Task: estimate the r²SCAN+D4 result for Pt₃O₄F₄ in C2/m, no. 12.
Answer: cell volume V (Z = 2) 270.8 Å³

Task: estimate the DFT-PBEsol result for rock-salt NaF in Fm-3m, no. 225.
Answer: volume of the unit cell (Z = 4) 100.3 Å³

Q: What does SevenNet-0 (machine-learned potential) give for TiMnO₄ in Cmmm, no. 65?
A: The unit-cell volume is 122.5 Å³, the number of formula units Z is 2 and the volume per atom is 10.21 Å³.

Q: What does mBEEF give for MgHfZrAg in P4mm, no. 99?
A: The cell volume is 82.53 Å³ and the number of formula units Z is 1.